* NaH8BC4O4 (C2/c): r²SCAN+rVV10 total magnetic moment per atom 0.00 μB per atom
* dicobalt boride (Co2B) (Fddd), (010) slab, Co-terminated, with Co2B2 beneath: r²SCAN surface energy σ 2.77 J m-2
* SrMg2Br6 (P-31m): r²SCAN+rVV10 calculated minimum direct band gap 5.00 eV
* Co2RuMgC (P4/mmm), +3% biaxial strain parallel to (001): SevenNet-0 (machine-learned potential) strain energy 18.40 meV/atom, average in-plane normal stress (+ tensile, − compressive) 7.820 GPa
* magnesium chromate (MgCrO4) (Cmcm), point defect Cr_{Mg}: r²SCAN with HSE06 band edges no. of unpaired e⁻ (charge +2) 2, no. of unpaired e⁻ (charge +1) 3, no. of unpaired e⁻ (charge 0) 4
* C20H22F4I2N4O2 (P-1): r²SCAN+rVV10 E_above_hull 289 meV/atom, cohesive energy per atom 4.68 eV atom⁻¹, theoretical density 2.08 g cm⁻³, DFT+SOC formation energy -0.291 eV atom⁻¹
* Im-3m Nb(100) on Fd-3m LaRh2(100), fit 4: r²SCAN+rVV10 work of separation W_sep 4.25 J m-2, shortest interatomic distance across the interface 2.46 Å, contact potential difference -0.339 eV
* CdGaPS (R3m), electrons: HSE06+SOC S at carrier concentration 1e+18 cm⁻³ and T = 600 K -331 μV K⁻¹, S at carrier concentration 1e+19 cm⁻³ and T = 600 K -152 μV K⁻¹, S at carrier concentration 1e+20 cm⁻³ and T = 600 K -56 μV K⁻¹
* Ag6Zn2Al3 (R-3m): r²SCAN bare conduction-electron plasma energy Ep 6.54 eV, minimum unscreened ħω_p over polarizations 6.28 eV, lowest plasmon energy ħω_pl 9.67 eV, LSPR quality factor −ε′/ε″ (λ = 633 nm) 1.5, fraction of incident sunlight absorbed by an opaque specimen 19 %, T_lum (film thickness 10 nm) 22 %
* IrRh9Ni2 (P4/mmm): r²SCAN Ni-projected spin moment magnitude from a calculation with spin-orbit coupling 0.97 μ_B
* TaNbO4 (Cmmm): r²SCAN closest Ta–O contact distance 1.99 Å, closest Nb–O contact distance 2.03 Å
* Zn3Mg2SeS4 (I-4m2), point defect Li_{Mg}: DD-RSH-CAM (remark: further charges may be stable) trap level Et − Ev (0/+) 0.30 eV, trap depth Ec − Et (0/+) 3.95 eV, trap level Et − Ev (-/0) 1.06 eV, trap depth Ec − Et (-/0) 3.19 eV
* SnTa2O6 (C2/c), at 300 K: r²SCAN cubic anharmonicity of the forces at classical thermal amplitudes as a percentage of the harmonic term 15, 4ph percentage of the scattering rate of heat-carrying modes 17, percentage contribution of tunneling to thermal conductivity 15
* Cd2KCsSb2 (P-3m1): r²SCAN+rVV10 bulk-to-shear modulus ratio 1.47, vl 3.13 km s⁻¹, transverse elastic wave velocity vt 1.87 km s⁻¹, mean sound speed 2.07 km s⁻¹, θ_Debye 186 K, theoretical minimum κL 0.35 W/m-K
* TiZrP2O (C2/m): r²SCAN heat of formation -1.70 eV atom⁻¹
* NaAlP2S6 (C2): PET-MAD-S 1.6+D3(BJ) (machine-learned potential) heat of formation -0.85 eV atom⁻¹